Q: What does HSE06 with spin–orbit coupling give for p-type transport in tetragonal In2S3 (No. 109)?
A: The highest power factor over relaxation time (300 K) is 12 ×10¹⁰ W/(m K² s), the highest power factor over relaxation time (600 K) is 23 ×10¹⁰ W/(m K² s) and the highest power factor over relaxation time (900 K) is 27 ×10¹⁰ W/(m K² s).

Task: estimate the HISS result for orthorhombic Pt2YLa (No. 38) (biaxial ε∥ = -0.8%, (001) plane).
Answer: calculated band gap 0.00 eV

Task: estimate the r2SCAN shifted to the HSE06 gap result for orthorhombic ZrTb2S5 (No. 62) (remark: 4f levels left out).
Answer: calculated onset above band gap 0.51 eV, onset of direct absorption at 10 per μm 3.01 eV, direct absorption at 589 nm 0.12 per μm and efficiency of an ideal solar cell 0.5 μm thick by direct absorption 11.4 %

Q: What does HSE06 with spin–orbit coupling give for an InGaAs (In fraction 0.625)/GaAsSb (Sb fraction 0.3125) heterostructure, coherently strained to (001)-oriented InP?
A: The electron barrier from the first layer into the second is 0.378 eV, the hole barrier from the first layer into the second is -0.286 eV, the calculated first layer's gap is 0.536 eV and the calculated second layer's gap is 0.628 eV.